Simulation summary

- tetragonal CoSb$_2$O$_4$ (P4$_2$/m, tetragonal): r2SCAN+U average phonon frequency of the Co atoms 209 1/cm, average phonon frequency of the Sb atoms 162 1/cm, average phonon frequency of the O atoms 414 1/cm
- orthorhombic In$_2$PdCa (Cmcm, orthorhombic): DFT-r2SCAN average phonon frequency of the Ca atoms 150 1/cm, average phonon frequency of the Pd atoms 113 1/cm, average phonon frequency of the In atoms 105 1/cm
- orthorhombic MnLaBa$_2$Se$_5$ (Cmc2$_1$, orthorhombic): r2SCAN+rVV10 first moment of the normalized phonon density of states 114 1/cm, θ$_D$ (from mean phonon frequency) 219 K, maximum phonon gap 31 1/cm, energy of zero-point lattice vibrations 21.2 meV per atom, specific heat at constant volume at 298 K 0.252 J/(g K)
- TiSn7O16 (Immm): DFT-r2SCAN average phonon frequency of the Ti atoms 287 1/cm, average phonon frequency of the Sn atoms 213 1/cm, average phonon frequency of the O atoms 466 1/cm
- monoclinic CaAs$_2$ (P2$_1$/m, monoclinic): DFT-r2SCAN first moment of the normalized phonon density of states 152 1/cm, θ$_D$ (from mean phonon frequency) 291 K, maximum phonon gap 0 1/cm, energy of zero-point lattice vibrations 28.2 meV per atom, specific heat at constant volume at 298 K 0.375 J/(g K)
- tetragonal TiZnCu$_2$S$_4$ (I$\bar{4}$2m, tetragonal): DFT-r2SCAN average phonon frequency of the Cu atoms 119 1/cm, average phonon frequency of the Zn atoms 138 1/cm, average phonon frequency of the Ti atoms 259 1/cm, average phonon frequency of the S atoms 265 1/cm
- B6P (R-3m): DFT-r2SCAN average phonon frequency of the B atoms 730 1/cm, average phonon frequency of the P atoms 433 1/cm
- orthorhombic MoBi$_2$O$_6$ (Pca2$_1$, orthorhombic): DFT-r2SCAN average phonon frequency of the Bi atoms 100 1/cm, average phonon frequency of the Mo atoms 284 1/cm, average phonon frequency of the O atoms 405 1/cm
- orthorhombic AuLa (Cmcm, orthorhombic): DFT-r2SCAN average phonon frequency of the La atoms 90 1/cm, average phonon frequency of the Au atoms 67 1/cm
- tetragonal Au$_4$Cr (I4/m, tetragonal): DFT-r2SCAN average phonon frequency of the Cr atoms 165 1/cm, average phonon frequency of the Au atoms 89 1/cm
- tetragonal V$_5$Cs$_2$O$_{13}$ (I4mm, tetragonal): r2SCAN+U average phonon frequency of the Cs atoms 56 1/cm, average phonon frequency of the V atoms 397 1/cm, average phonon frequency of the O atoms 418 1/cm
- monoclinic Mn$_3$AgO$_8$ (C2/m, monoclinic): r2SCAN+U first moment of the normalized phonon density of states 366 1/cm, θ$_D$ (from mean phonon frequency) 703 K, maximum phonon gap 153 1/cm, energy of zero-point lattice vibrations 68.2 meV per atom, specific heat at constant volume at 298 K 0.564 J/(g K)
- monoclinic CsH$_2$PO$_3$ (cesium dihydrogen phosphite) (P2$_1$/c, monoclinic): DFT-r2SCAN average phonon frequency of the Cs atoms 58 1/cm, average phonon frequency of the H atoms 1518 1/cm, average phonon frequency of the P atoms 562 1/cm, average phonon frequency of the O atoms 447 1/cm
- orthorhombic MnGeO$_4$ (Cmmm, orthorhombic): r2SCAN+U average phonon frequency of the Mn atoms 353 1/cm, average phonon frequency of the Ge atoms 275 1/cm, average phonon frequency of the O atoms 516 1/cm
- hexagonal AgBaP (P6$_3$/mmc, hexagonal): r2SCAN+rVV10 average phonon frequency of the Ba atoms 88 1/cm, average phonon frequency of the Ag atoms 95 1/cm, average phonon frequency of the P atoms 211 1/cm
- trigonal InGeO$_3$ (P$\bar{3}$1m, trigonal): DFT-r2SCAN average phonon frequency of the In atoms 174 1/cm, average phonon frequency of the Ge atoms 272 1/cm, average phonon frequency of the O atoms 448 1/cm
- Gd2O3 (Ia-3): DFT-r2SCAN average phonon frequency of the Gd atoms 143 1/cm, average phonon frequency of the O atoms 383 1/cm
- triclinic BAsO$_3$ (P$\bar{1}$, triclinic): r2SCAN+rVV10 average phonon frequency of the B atoms 884 1/cm, average phonon frequency of the As atoms 229 1/cm, average phonon frequency of the O atoms 514 1/cm
- rhombohedral Na$_2$TeBr$_6$ (R$\bar{3}$, rhombohedral): r2SCAN+rVV10 average phonon frequency of the Na atoms 148 1/cm, average phonon frequency of the Te atoms 136 1/cm, average phonon frequency of the Br atoms 94 1/cm
- Ba2InTiS5 (Cmc21): r2SCAN+rVV10 average phonon frequency of the Ba atoms 92 1/cm, average phonon frequency of the In atoms 127 1/cm, average phonon frequency of the Ti atoms 196 1/cm, average phonon frequency of the S atoms 222 1/cm
- Si2SeS3 (Cm): r2SCAN+rVV10 average phonon frequency of the Si atoms 387 1/cm, average phonon frequency of the Se atoms 143 1/cm, average phonon frequency of the S atoms 257 1/cm
- tetragonal Fe$_2$YGe$_2$ (I4/mmm, tetragonal): DFT-r2SCAN average phonon frequency of the Y atoms 142 1/cm, average phonon frequency of the Fe atoms 189 1/cm, average phonon frequency of the Ge atoms 186 1/cm
- monoclinic RuFeSr$_2$O$_6$ (C2/m, monoclinic): r2SCAN+U average phonon frequency of the Sr atoms 128 1/cm, average phonon frequency of the Fe atoms 243 1/cm, average phonon frequency of the Ru atoms 269 1/cm, average phonon frequency of the O atoms 390 1/cm
- triclinic Ga$_2$MgTe$_2$Se$_2$ (P1, triclinic): r2SCAN+rVV10 average phonon frequency of the Mg atoms 236 1/cm, average phonon frequency of the Ga atoms 169 1/cm, average phonon frequency of the Te atoms 107 1/cm, average phonon frequency of the Se atoms 142 1/cm
- CsIO3 (R3m): DFT-r2SCAN average phonon frequency of the Cs atoms 63 1/cm, average phonon frequency of the I atoms 188 1/cm, average phonon frequency of the O atoms 372 1/cm
- rhombohedral PrTlTe$_2$ (R$\bar{3}$m, rhombohedral): r2SCAN+rVV10 average phonon frequency of the Tl atoms 43 1/cm, average phonon frequency of the Pr atoms 98 1/cm, average phonon frequency of the Te atoms 91 1/cm
- hexagonal NiMnP (P$\bar{6}$2m, hexagonal): DFT-r2SCAN average phonon frequency of the Mn atoms 183 1/cm, average phonon frequency of the Ni atoms 195 1/cm, average phonon frequency of the P atoms 307 1/cm
- Ba3Cr2WO9 (P63/mmc): r2SCAN+U average phonon frequency of the Ba atoms 110 1/cm, average phonon frequency of the Cr atoms 310 1/cm, average phonon frequency of the W atoms 201 1/cm, average phonon frequency of the O atoms 425 1/cm
- LuCuS2 (P3m1): DFT-r2SCAN average phonon frequency of the Lu atoms 104 1/cm, average phonon frequency of the Cu atoms 112 1/cm, average phonon frequency of the S atoms 261 1/cm
- tetragonal CuGdOSe (P4/nmm, tetragonal): DFT-r2SCAN average phonon frequency of the Gd atoms 129 1/cm, average phonon frequency of the Cu atoms 91 1/cm, average phonon frequency of the O atoms 421 1/cm, average phonon frequency of the Se atoms 139 1/cm
- BaSr3S4 (P4/mmm): r2SCAN+rVV10 average phonon frequency of the Ba atoms 102 1/cm, average phonon frequency of the Sr atoms 115 1/cm, average phonon frequency of the S atoms 194 1/cm
- tetragonal MnSrPF (P4/nmm, tetragonal): DFT-r2SCAN average phonon frequency of the Sr atoms 131 1/cm, average phonon frequency of the Mn atoms 184 1/cm, average phonon frequency of the P atoms 249 1/cm, average phonon frequency of the F atoms 260 1/cm